{"compound": "hexagonal AlTi₂", "space_group": "P6₃/mmc, #194", "method": "PET-MAD-S 1.6 (machine-learned potential)", "cell volume per atom [Å³/atom]": 16.6}
{"compound": "monoclinic Au₅Hf", "space_group": "C2/m, #12", "system": "neutral V_Au (site 3 of 3), supercell size: 36 atoms", "method": "GGA-PBEsol", "mean density of states in a window of roughly ±0.4 eV centred on EF [states/eV per atom]": 0.447}
{"compound": "tetragonal SnSc₂Y", "space_group": "P4/mmm, #123", "method": "r²SCAN", "reflectance at a wavelength of 450 nm [%]": 43, "reflectance at a wavelength of 550 nm [%]": 46, "reflectance at a wavelength of 633 nm [%]": 45, "reflectance at a wavelength of 650 nm [%]": 44}
{"compound": "Gd3RuO7", "space_group": "Cmc21", "system": "at 300 K", "method": "r²SCAN", "median velocity of phonons carrying heat along the best-conducting direction [km s⁻¹]": 2.6, "median lifetime of heat-carrying phonons along the direction of highest thermal conductivity [ps]": 4.2}
{"compound": "tetragonal CuNi₆Mo₂", "space_group": "P4₂/mnm, #136", "method": "r²SCAN", "Re(ε) at 633 nm": 11, "Im(ε) at 633 nm": 43}
{"compound": "YMnC2", "space_group": "P63/mmc", "method": "r²SCAN", "Fermi-level density of states [per eV per atom]": 0.26}
{"compound": "C14 MoBe2", "space_group": "P63/mmc", "system": "(10-10) surface, ending in half a plane of Be over 2 Be and Mo2Be", "method": "r²SCAN", "mean in-plane tensile surface stress [N/m]": 2.2}
{"compound": "hexagonal Ir₄Li₅H", "space_group": "P6₃/mmc, #194", "method": "r²SCAN+rVV10", "calculated energy band gap [eV]": 0.00}